hybrid DFT (HSE06) gives Be3N2 (P63/mmc) (+3% biaxial strain in the (0001) plane) an average electron effective mass of 0.34 m₀.
DFT-LDA predicts that tetragonal ordered CuAl0.5Ga0.5Se2 (I-4, No. 82) has an average electron effective mass of 0.08 m₀.
DFT (r2SCAN) gives triclinic ZnGa2SSe3 (P1, No. 1) an average electron effective mass of 0.18 m₀.
DFT (r2SCAN) predicts that monoclinic ScYN2 (P2/m, No. 10) (remark: doubtful) has an average electron effective mass of 0.23 m₀.
DFT-LDA gives orthorhombic TiSiO4 (Pmmm, No. 47) (remark: doubtful) an average electron effective mass of 1.06 m₀.
DFT (PBEsol) gives trigonal B6SbP5 (P31m, No. 157) an average electron effective mass of 0.38 m₀.
r2SCAN+D4 gives crystalline borazine (BNH2) (at 1.5 GPa) an average electron effective mass of 1.42 m₀.
r2SCAN+rVV10 gives triclinic C12H14FeN2O2S2 (P-1, No. 2) an average electron effective mass of 8.80 m₀.